Task: estimate the r2SCAN+rVV10 result for NiCo2Te6 [P-31m].
Answer: heat of formation -0.2 eV/atom

Q: What does DFT-r2SCAN give for fergusonite GdTaO4 [C2/c] (300 K)?
A: The percentage ratio of third-order to harmonic forces under classical thermal sampling is 14, the four-phonon share of heat-carrying phonon scattering in per cent is 6 and the percentage of lattice thermal conductivity from wave-like tunnelling is 7.

Task: estimate the r2SCAN with HSE06 band edges result for a V_{Rb} center in RbBS3 [P21/c] (remark: further charges may be stable).
Answer: zero-phonon line for electron capture in charge state 0 2.58 eV, dFC (electron capture, initial charge state 0) 0.68 eV, mean energy of the phonons coupled to electron capture by a center of charge 0 43 meV, lower bound on the electron–phonon coupling strength (Huang–Rhys S) for electron capture at defect charge 0 15.7, classical barrier for nonradiative electron capture in the 0 charge state 1.34 eV and peak emission energy Eem for electron capture at charge 0 (if radiative) 1.91 eV

Q: What does DFT-HSE06 give for Li on Cd's site in HgCd2Se3 [Cc] (site 4a at 0.0 0.25 0.5) (remark: further charges may be stable)?
A: The E(-1/+1) - E_VBM is 0.10 eV and the E_CBM - E(-1/+1) is 0.84 eV.

Q: What does DFT-r2SCAN give for MnGeO [Imm2]?
A: The Mn-projected mean phonon frequency is 178 1/cm, the Ge-projected mean phonon frequency is 124 1/cm and the O-projected mean phonon frequency is 328 1/cm.

Q: What does DFT-r2SCAN give for Y2Rh4ZnGe3 [P-4m2]?
A: The CIELAB lightness L* is 77, the CIE 1976 a* coordinate is -3, the b* coordinate in CIELAB colour space is 3 and the C* value in CIELAB color space is 4.

Q: What does r2SCAN+rVV10 give for Ba6AuAs2N [P21/c]?
A: The ρ × λ (worst axis) is 495 ×10⁻¹⁶ Ω m².

Task: estimate the DFT-PBEsol result for CdBeSSe [Pmn21] (+1.6% biaxial strain in the (001) plane) (remark: without LO-TO splitting).
Answer: ω_max(Γ) 551 1/cm

In the lab, PbTiO3 (tetragonal, P4mm) shows a refractive index of 2.75 (at 589 nm).
Task: estimate the r2SCANh, of the electrons alone, at long wavelengths result for PbTiO3 [R-3].
Answer: birefringence magnitude 0.176 and refr. index 2.154

Task: estimate the DFT-r2SCAN result for Ca2ZnAs2 [Cmc21] (300 K).
Answer: κL along a 3.4 W/(m·K), κL along b 1.6 W/(m·K) and phonon thermal conductivity parallel to c 2.3 W/(m·K)

Task: estimate the AM05 result for MgAl2GeN4 [I-4] (remark: doubtful).
Answer: hole effective mass (harmonic mean over directions) 1.469 m0

Q: What does DFT-r2SCAN give for V2Ni2Rh [C2/m]?
A: The V 3d electron count per atom (filled states) is 3.9, the V 3d-band center vs. EF (occupied states) is -2.20 eV, the Ni 3d electron count per atom (filled states) is 8.8, the Ni 3d-band center vs. EF (occupied states) is -2.24 eV, the Rh 4d electron count per atom (filled states) is 8.3 and the Rh 4d-band center vs. EF (occupied states) is -3.50 eV.

Q: What does HISS+SOC give for TiTa2Mo5 [I4/mmm]?
A: The calculated band gap Eg is 0.0 eV.

Q: What does DFT-r2SCAN give for L10 FePd?
A: The temperature derivative of thermal pressure in the a direction at 300 K is 8.5 MPa/K, the temperature derivative of thermal pressure in the b direction at 300 K is 8.5 MPa/K and the c-axis thermal pressure coefficient at 300 K is 4.9 MPa/K.

Q: What does HISS give for a Ga_{Al} center (next to 3 Al, 8 Ru and 3 Ti) in Ti2Ru4PtAl3 [Cm] (substitution level 1/9)?
A: The N(E) within ~0.4 eV of EF is 0.249 states/eV per atom.

Task: estimate the DFT-HSE06 result for La3CmO7 [Cmcm].
Answer: calculated band gap Eg 1.2 eV